formula; symmetry; method; result
CuP₂; P2₁/c; PBE; "cell volume V 195.7 Å³; number of formula units Z 4"
Ni₅V; P4/mmm; PBEsol; "cell volume V 64.31 Å³; number of atoms in the cell 6; volume per atom 10.72 Å³"
SnHgCu₂S₄; I4̄2m; PBEsol; "cell volume V 334.0 Å³; number of atoms in the cell 16; volume per atom 20.88 Å³"
BiAgP₂Se₆; R3; vdW-DF-cx; "cell volume V (hexagonal axes, Z = 3) 747.0 Å³; volume per atom 24.90 Å³"
K₃Fe₂O₇P; Cm; PBE; "cell volume V 448.5 Å³; number of atoms in the cell 26"
Al₃AsSb₂; Imm2; PBE+D3(BJ); "cell volume V (Z = 2) 321.3 Å³; volume per atom 26.78 Å³"
Cu₁₅O₁₆; P1̄; r²SCAN+U+rVV10; "cell volume V (Z = 1) 310.6 Å³; volume per atom 10.02 Å³"
IrUSb; F4̄3m; LDA; "cell volume V (Z = 4) 271.1 Å³; volume per atom 22.59 Å³"
CaZnSn; P63/mmc; r²SCAN+SOC; "cell volume V 150.4 Å³; number of atoms in the cell 6"
Fe₂PbTe₄; C2/m; r²SCAN+rVV10; "cell volume V 431.9 Å³; number of formula units Z 2; volume per atom 30.85 Å³"
GaCo₂LiO₄; C2/m; PBE; "cell volume V 159.4 Å³; number of formula units Z 2"
MgB₂GeO₆; R3̄; HSE06; cell volume V (hexagonal axes, Z = 3) 260.7 Å³
TlZrTe2; P3m1; r²SCAN; "cell volume V 133.6 Å³; number of atoms in the cell 4"
In₂CuGeO₆; Amm2; r²SCAN; "cell volume V 691.2 Å³; number of atoms in the cell 60"
CuAu-ordered Ga₂AsP; P4̄m2; revPBE; "cell volume V 92.05 Å³; number of formula units Z 1"
Sm₂SiO₈Se; P1̄; r²SCAN+rVV10; cell volume V (Z = 2) 296.9 Å³